Calculated properties

crystal	space group	case	method	remark	result	lab value
chalcopyrite zinc silicon diarsenide	I-42d	at 3 GPa	DD-RSH-CAM	-	calculated smallest direct gap 1.632 eV	ZnSiAs2 (I-42d) at ambient pressure: smallest direct gap = 2.12 eV (300 K, reflectance spectra)
LaCa2LiTe4	P2/m	-	r2SCAN+rVV10	-	La NQCC (absolute value) 23.0 MHz; position of the highest-frequency peak in the lanthanum NQR spectrum 4.93 MHz	-
ordered Ga1.5Al0.5NSb	Pm	-	r2SCAN meta-GGA	-	average Sb-site bond length (4 nearest neighbors) 2.847 angstrom	-
Ga4PdCoSc2	Amm2	-	r2SCAN meta-GGA	-	NN Co–Ga separation 2.43 angstrom; closest Ga–Ga contact distance 2.49 angstrom; NN Pd–Ga separation 2.53 angstrom; NN Sc–Co separation 2.75 angstrom; NN Sc–Pd separation 2.76 angstrom	-
Ta3Au4	I4/mmm	-	r2SCAN meta-GGA	-	modulus of rigidity 67 GPa; modulus of elasticity in tension 181 GPa	-
W2La2O9	P-1	H interstitial (H_i)	DD-RSH-CAM	-	ε(0/+) − Ev 4.44 eV; Ec − ε(0/+) 1.15 eV; ε(−/0) − Ev 5.25 eV; Ec − ε(−/0) 0.34 eV	-
strontium metaborate (SrB2O4)	Pbcn	-	r2SCAN meta-GGA	-	Pugh's ductility index (B/G) 1.94; longitudinal acoustic velocity 6.19 km s⁻¹; transverse elastic wave velocity vt 3.42 km s⁻¹; mean sound speed 3.81 km s⁻¹; TD 492 K; κL,min 1.4 W/m·K	-
amorphous Ti0.9Hf0.1O1.45N0.36 on 4H-SiC	-	-	r2SCAN with hybrid band edges	a learned potential made the glass; this method failed a lab check: barrier for electrons	conduction band offset (CBO, Ti0.9Hf0.1O1.45N0.36 minus 4H-SiC) -0.756 eV	-
WBi6O12	R-3	W on the Bi site (WBi)	HSE06 hybrid DFT	-	ε(+/3+) − Ev 2.18 eV; Ec − ε(+/3+) 1.15 eV	-
Heusler InPd2Y	-	-	r2SCAN meta-GGA	-	electronic density of states at the Fermi level N(EF) 0.48 per eV per atom	-
La3Sc5O12	Ia-3d	-	HSE06 hybrid DFT	-	high-frequency dielectric constant 3.84; refraction index 1.96; optical anisotropy Δn 0.000; sub-bandgap reflectance 0.105; electronic dipole polarizability 33.0 Å³ per formula unit	-
BaLa2PdO5	P4/mbm	Mg on La's site, in the growth that favours it most	r2SCAN with HSE06 band edges	further charges may be stable	formation energy E_f of the defect with charge 0 for a Fermi level at the top of the valence band 2.32 eV; formation energy E_f of the defect with charge -1 for a Fermi level at the top of the valence band 2.99 eV	-
magnesium scandium sulfide (MgSc2S4)	Fd-3m	-	r2SCAN meta-GGA	-	E_above_hull 0.0 meV/atom; atomization energy per atom 5.15 eV atom⁻¹; ρ 2.66 g/cm3	-
MgCs2H4	I4/mmm	uniaxial strain ∥ [100]: +1.6%	SevenNet-l3i5+D3(BJ) (machine-learned potential)	-	lowest zone-center optical phonon frequency (negative if imaginary) -253.5 cm⁻¹	-
Sn2CuRh2Zr2Li	R3m	temperature: 600, bands: hse06, carriers: holes, doping: 19	perturbation theory (r2SCAN)	-	electronic dielectric constant supplied to AMSET 22.8	-
Hf3BN2	Immm	-	r2SCAN meta-GGA	-	percent a-axis strain at 1% volumetric strain 0.33; Δb/b (%) per 1% ΔV/V 0.34; percent change in lattice parameter c per 1% change in volume 0.34	-